Computed values

orthorhombic KCu₂S₂ [Pnnm]
functional: r2SCAN, from the optical spectrum
ħω_p (Drude): 1.95 eV

SrAg2Sn2 [I4/mmm]
functional: PBE
mass density: 6.81 g/cm³
decomposition energy (negative if stable): -23 meV/atom
atomization energy per atom: 2.96 eV atom⁻¹
DOS at EF: 0.34 per eV per atom

cubic Fe₃Ge [Pm3̄m]
functional: r2SCAN
decomposition energy (negative if stable): -17 meV/atom
DOS at EF: 0.35 per eV per atom

MgZn2O3 [I-4m2], +1% biaxial strain in the (100) plane
functional: rigid-ion Morse (force field)
strain energy Es: 1.570 meV/atom
mean in-plane stress σ∥ (positive = tensile): 2.146 GPa